First-principles data

We ran r²SCAN on Cu7Ge (Fm-3m) and found that its unit-cell volume (32 atoms) is 379.2 Å³.

When Pb5SnZnSe7 (R3m) is calculated with GGA-PBEsol, the volume of the conventional unit cell (hexagonal axes, Z = 3) is 1115 Å³.

We ran WC on Cs2LiNaSe2 (P-4m2) and found that its conventional cell volume (6 atoms) is 184.9 Å³.

We ran r²SCAN on B32 lithium aluminide and found that its volume of the unit cell (16 atoms) is 255.1 Å³.

We ran rSCAN on B4PBiSb2 (R3m) and found that its conventional cell volume (hexagonal axes, Z = 3) is 411.0 Å³ and its volume per atom is 17.12 Å³.

When ZnCN2 (zinc carbodiimide) (R-3m) is calculated with GGA-PBEsol, the conventional cell volume (hexagonal axes, Z = 3) is 125.8 Å³ and the volume per atom is 10.48 Å³.

We ran HSE06 on CaCuMgSi2 (I-4m2) and found that its volume of the conventional unit cell (Z = 2) is 186.3 Å³.

We ran PET-OMAD-S+D3(BJ) (machine-learned potential) on Li8O8PbSn (Amm2) and found that its volume of the unit cell (Z = 2) is 368.8 Å³ and its volume per atom is 10.25 Å³.

We ran HSE06 on chalcopyrite ZnSnP2 (I-42d) and found that its unit cell volume (Z = 4) is 364.5 Å³.

When GeLi5N3 (C2221) is calculated with r²SCAN, the volume of the unit cell (Z = 4) is 327.2 Å³ and the volume per atom is 9.090 Å³.

When HfNi7As2 (I4/mmm) is calculated with r²SCAN, the volume of the conventional unit cell (Z = 2) is 260.4 Å³ and the volume per atom is 13.02 Å³.

We ran GGA-PBEsol on BaLaSb2Zn2 (P-3m1) and found that its cell volume V is 164.0 Å³ and its number of formula units Z is 1.